wurtzite ZnO, zinc vacancy (V_Zn) diffusion, ion charge: 2, path: the easiest / r2SCAN on a learned potential's paths / migration energy: 0.94 eV
wurtzite BeO, boron diffusing interstitially, 1- charge state / DFT (r2SCAN) / 2D migration barrier in the (0 0 1) plane: 0.82 eV / Em (3D, upper bound): 1.25 eV
wurtzite InN in P6₃mc, hexagonal, indium diffusing interstitially, ion charge: 3, path: the easiest / r2SCAN on a learned potential's paths / migration energy: 0.85 eV
zinc blende GaSb, nickel diffusing interstitially, neutral charge state / hybrid DFT (HSE06) / energy barrier for migration in three dimensions: 0.45 eV
wurtzite AlN, indium diffusing interstitially, 3+ charge state / CCSD(T) embedded in RPA+ (remark: r2SCAN's barrier changed by +0.38 eV from the smaller supercell to the larger, so it may not be converged in the cell's size; In r2SCAN a form with the displaced host atom further from the guest, or the host further rearranged, lies up to 0.3 eV below the lowest compact form; r2SCAN's value in the smaller cell, where this and the later corrections are taken, differs from the larger cell's by 0.31 eV; this method missed its lab check) / migration energy barrier Em within the (0 0 1) plane: 2.06 eV
GaN, Al migration by the vacancy mechanism, wurtzite, on Ga's site, paired with a vacancy of Ga, charge -3 / RPA+ on HSE06's orbitals (remark: this method missed its lab check) / migration energy barrier Em within the (0 0 1) plane: 2.18 eV
zinc blende BN, fluorine diffusing interstitially, 1+ charge state / CCSD(T) embedded in RPA+ (remark: r2SCAN's barrier changed by +0.38 eV from the smaller supercell to the larger, so it may not be converged in the cell's size; r2SCAN's value in the smaller cell, where this and the later corrections are taken, differs from the larger cell's by 0.23 eV; The program warned of gap_may_close; A doubles amplitude reaches 0.22, so one determinant may be a poor start; this method missed its lab check) / energy barrier for migration in three dimensions: 1.76 eV
zinc blende ZnSe, phosphorus diffusing interstitially, 1- charge state / DFT (r2SCAN) (remark: this method missed its lab check) / energy barrier for migration in three dimensions: 0.78 eV
Cr2B3 in Cmcm, B migration by the vacancy mechanism, path: the easiest / r2SCAN on a learned potential's paths / migration energy: 0.81 eV
tetragonal SnO, silver diffusing interstitially, 1+ charge state / DFT (r2SCAN) (remark: this method missed its lab check) / migration energy barrier Em within the (0 0 1) plane: 0.41 eV
FeNb2O6 in Pbcn, O migration by the vacancy mechanism, charge: -2, path: the easiest / r2SCAN+U on a learned potential's paths / migration energy: 1.02 eV
MgO, In migration by the vacancy mechanism, rock-salt, on Mg's site, paired with a vacancy of Mg, charge -1 / DFT (r2SCAN) (remark: this method missed its lab check) / energy barrier for migration in three dimensions: 2.27 eV
bulk 2H-MoS₂, oxygen diffusing interstitially, neutral charge state / DFT (r2SCAN) (remark: this method missed its lab check) / migration energy barrier Em within the (0 0 1) plane: 1.68 eV
InGaZnO4 in P2/m, S migration by the interstitial mechanism, ordered crystalline, charge 0 / DFT (r2SCAN) / migration barrier height along [0 1 0]: 0.59 eV / two-dimensional migration barrier ΔEm in the (0 0 1) plane (upper limit): 0.99 eV / Em (3D, upper bound): 2.42 eV
chalcopyrite CuGaSe2 in I-42d, Cu migration by the interstitial mechanism, charge: 1, path: the easiest / HSE06 on a learned potential's paths / migration energy: 0.12 eV
Ba₃Sc₂O₅S in P4/mmm, tetragonal, oxygen vacancy (V_O) diffusion, ion charge: -2, path: the easiest / HSE06 on a learned potential's paths / migration energy: 0.58 eV
A15 Mo3Al in Pm-3n, Mo migration by the vacancy mechanism, path: the easiest / r2SCAN on a learned potential's paths / migration energy: 1.55 eV
monoclinic ZrO₂, lanthanum diffusing interstitially, 3+ charge state / RPA+ on r2SCAN's orbitals (remark: this method missed its lab check) / E_mig for diffusion along [1 -1 0]: 2.15 eV
anatase TiO₂, vacancy-mediated chlorine diffusion on the oxygen sublattice, 3+ charge state / hybrid DFT (HSE06) (remark: The r2SCAN search in 96 sites also met a path whose top is at only about 1.5 eV; this method missed its lab check) / energy barrier for migration in three dimensions: 1.86 eV